DFT results

formula & symmetry & method & result \\
\hline
AlGaAsSb & Cc & PBEsol & unit cell volume 410.2 Å³; number of formula units Z 4; volume per atom 25.64 Å³ \\
ferruccite (sodium tetrafluoroborate) & Cmcm, #63 & rev-vdW-DF2 & unit cell volume 288.2 Å³; number of atoms in the cell 24 \\
V6Al2C & Immm & r2SCAN & unit cell volume (18 atoms) 232.2 Å³ \\
CdSnSTe & R3m, #160 & PBEsol & unit cell volume (hexagonal axes, Z = 3) 300.3 Å³ \\
ordered Sc$_{0.5}$In$_{0.5}$N & C2/m, #12 & PET-OMat-S+D3(BJ) (machine-learned potential) & unit cell volume (24 atoms) 287.4 Å³ \\
Ti6SnN3 & Cmcm & r2SCAN & unit cell volume (40 atoms) 522.0 Å³; volume per atom 13.05 Å³ \\
Li$_{2}$RaSiS$_{4}$ & I-42m, #121 & PBEsol & unit cell volume (Z = 2) 355.0 Å³ \\
Pt$_{3}$Sn$_{2}$S$_{2}$ & R-3m, #166 & r2SCAN & unit cell volume (hexagonal axes, Z = 3) 429.0 Å³ \\
Al$_{5}$P$_{3}$AsSb & R3m, #160 & PET-OMAD-S (machine-learned potential) & unit cell volume (hexagonal axes) 673.1 Å³; number of formula units Z 3 \\
La$_{2}$Sc$_{2}$Ge$_{2}$N & I4/mmm, #139 & rSCAN & unit cell volume (Z = 2) 309.7 Å³ \\
Li$_{2}$La$_{2}$Si$_{2}$Ge & Cmc2$_{1}$, #36 & LAK & unit cell volume (28 atoms) 611.5 Å³; volume per atom 21.84 Å³ \\
LaPaS$_{4}$ & R-3m, #166 & r2SCAN & unit cell volume (hexagonal axes) 436.9 Å³; number of atoms in the cell 18; volume per atom 24.27 Å³ \\